DFT results

* Cu2Ge2Y (space group I4/mmm, tetragonal): r²SCAN crystal density 7.19 g cm⁻³, energy relative to competing phases -46 meV/atom, energy of cohesion 4.49 eV atom⁻¹, total DOS at the Fermi energy 0.22 per eV per atom
* BCuPt2 (space group Pnma, orthorhombic): r²SCAN crystal density 15.46 g cm⁻³, energy relative to competing phases 16 meV/atom, energy of cohesion 5.58 eV atom⁻¹, total DOS at the Fermi energy 0.10 per eV per atom